formula, symmetry, theory, result
vanadium nickel phosphide (V4NiP), I422, DFT-r2SCAN, unit cell volume (12 atoms) 149.4 Å³; volume per atom 12.45 Å³
lutetium yttrium germanide (LuY2Ge2), P4/mbm, DFT-r2SCAN, unit cell volume 237.7 Å³; number of formula units Z 2; volume per atom 23.77 Å³